{"formula": "mercury aluminum bromide (HgAlBr₄)", "sg": "P1̄", "xc": "rev-vdW-DF2", "unit cell volume (12 atoms) [Å³]": 373.1}
{"formula": "intermetallic PdPtGa₂", "sg": "Fm3̄m", "xc": "r2SCAN", "cell volume (Z = 4) [Å³]": 235.0}
{"formula": "tantalum niobium carbide (TaNbC)", "sg": "P3m1", "xc": "PET-OMAD-S (machine-learned potential)", "unit cell volume [Å³]": 41.15, "number of formula units Z": 1}
{"formula": "zinc-blende SrO", "sg": "F4̄3m", "xc": "SevenNet-0 (machine-learned potential)", "cell volume [Å³]": 178.9, "number of atoms in the cell": 8}
{"formula": "In3AlN4", "sg": "R3m", "xc": "CHGNet 0.3.0+D3(BJ) (machine-learned potential)", "cell volume V (hexagonal axes) [Å³]": 343.3, "number of atoms in the cell": 24, "volume per atom [Å³]": 14.30}
{"formula": "TaIrSi", "sg": "Pnma", "xc": "PBEsol", "unit cell volume [Å³]": 174.5, "number of formula units Z": 4}
{"formula": "Y3Au2In", "sg": "P4/mmm", "xc": "r2SCAN", "unit cell volume [Å³]": 145.6, "number of atoms in the cell": 6, "volume per atom [Å³]": 24.27}
{"formula": "GeSi₂", "sg": "Imm2", "xc": "PET-MAD-S 1.6 (machine-learned potential)", "conventional cell volume [Å³]": 251.6, "number of formula units Z": 4, "volume per atom [Å³]": 20.97}
{"formula": "Hf2CN", "sg": "C2/m", "xc": "PET-OMat-S (machine-learned potential)", "unit cell volume [Å³]": 290.9, "number of formula units Z": 6, "volume per atom [Å³]": 12.12}
{"formula": "CdGeCl₆", "sg": "R3", "xc": "PBE+D3(BJ)", "unit cell volume (hexagonal axes) [Å³]": 607.0, "number of formula units Z": 3}
{"formula": "double perovskite Ca₂FeMoO₆", "xc": "r²SCAN+U", "unit-cell volume (20 atoms) [Å³]": 233.6}
{"formula": "Sr₂YbAsCl₃", "sg": "P4/mmm", "xc": "r²SCAN+rVV10", "conventional cell volume (Z = 1) [Å³]": 208.6, "volume per atom [Å³]": 29.80}
{"formula": "magnesium aluminum selenide (MgAl₂Se₄)", "sg": "Aem2", "xc": "r2SCAN", "cell volume V [Å³]": 712.8, "number of formula units Z": 4}
{"formula": "ZrGaCd2", "sg": "I4/mmm", "xc": "PBEsol", "cell volume (8 atoms) [Å³]": 155.6}
{"formula": "potassium tantalum niobium oxide (K₄Ta₃NbO₁₂)", "sg": "Im3̄m", "xc": "r2SCAN", "unit cell volume (40 atoms) [Å³]": 508.8}
{"formula": "neodymium nickel boride (Nd₃Ni₁₃B₂)", "sg": "P6/mmm", "xc": "LAK", "cell volume (Z = 1) [Å³]": 249.8}
{"formula": "Ba₄SbAs", "sg": "P4/mmm", "xc": "AM05", "cell volume V [Å³]": 242.4, "number of formula units Z": 1}
{"formula": "intermetallic NiSn₄", "sg": "Fmmm", "xc": "HSE06", "unit cell volume (Z = 4) [Å³]": 469.4}
{"formula": "sodium silver chloride (NaAgCl₂)", "sg": "P4/mmm", "xc": "PET-OMat-S (machine-learned potential)", "volume of the conventional unit cell [Å³]": 89.58, "number of atoms in the cell": 4, "volume per atom [Å³]": 22.39}
{"formula": "barium palladium oxide (BaPdO₃)", "sg": "Pm3̄m", "xc": "PBEsol", "unit cell volume (5 atoms) [Å³]": 65.39}
{"formula": "intermetallic NbCo₂Ir", "sg": "Fm3̄m", "xc": "TM", "unit cell volume [Å³]": 212.8, "number of atoms in the cell": 16}
{"formula": "lanthanum niobium oxide (LaNb₃O₆)", "sg": "Cm", "xc": "r2SCAN", "cell volume [Å³]": 274.6, "number of formula units Z": 2}
{"formula": "InSbO₂F₄", "sg": "P2₁/c", "xc": "r²SCAN+rVV10", "volume of the unit cell (Z = 4) [Å³]": 410.6}
{"formula": "intermetallic Pd₂PtAg", "sg": "P4/mmm", "xc": "PBEsol+SOC", "cell volume V (4 atoms) [Å³]": 60.56, "volume per atom [Å³]": 15.14}